formula, symmetry, theory, remark, result
Ca3NiPd2Pt6, R-3m, r2SCAN, -, magnetic moment per formula unit 0.00 μB
AuAgRb2I6, No. 14, r²SCAN+rVV10, -, total magnetic moment 0.00 μB per formula unit
La4RuS3, Pm-3m, r2SCAN, -, total magnetic moment 0.00 μB/formula unit
V2FeB2, P4/mbm, r2SCAN, -, total spin moment 0.00 μB/formula unit
Y2O2(C2O4), C2/m, r2SCAN, -, total magnetic moment 0.00 μB per formula unit
In3Te2Se2, No. 164, optB86b-vdW, -, M_tot per f.u. 0.00 Bohr magnetons
diarsenic pentoxide, No. 15, HSE06, -, total magnetic moment 0.00 μB per formula unit
cadmium thiogermanate, No. 9, r²SCANh, -, magnetic moment 0.00 μB per formula unit
PbO, P4/nmm, r2SCAN, -, magnetic moment 0.00 μB/formula unit
RuZrCu2O6, No. 73, r2SCAN, -, magnetic moment 0.00 μB per formula unit
Co2Ti3H10, No. 139, r2SCAN, -, total spin moment 0.00 μB per formula unit
GeSeS, I212121, r²SCAN+rVV10, -, magnetic moment per formula unit 0.00 μB
CrInF6, No. 148, r²SCAN+U, -, total spin moment per formula unit 3.00 μB
Cu3Ti2, No. 139, HSEsol, other calculations of this phase find no net moment, magnetic moment 1.48 μB per formula unit
WNiCa2O6, No. 14, HSEsol, other calculations of this phase find no net moment, net magnetic moment 2.0 μB/formula unit
LiAcPu2N4, Cmcm, r2SCAN, -, magnetic moment per formula unit 8.0 μB
MnNi, No. 10, HSE06, another spin order may be lower, net magnetic moment 4.48 μB per formula unit
NbSBr2, No. 5, r²SCAN+D4, -, net moment 0.00 μB/formula unit
Co3Ta2Si, No. 166, r2SCAN, -, magnetic moment 1.16 μB per formula unit
ReZnPb2O6, No. 87, PBEsol, -, net magnetic moment 0.48 μB/formula unit
NbRe3S2Se6, P-6m2, LDA, -, net moment per formula unit 0.00 μB
CuBi2O2Br3, No. 81, vdW-DF3-opt2, -, net moment per formula unit 0.00 μB
VNbI6, No. 162, mBEEF, other calculations of this phase find no net moment, magnetic moment per formula unit 2.0 μB
tungsten sulfide selenide, No. 186, HSE06+D3, -, total magnetic moment 0.00 μB per formula unit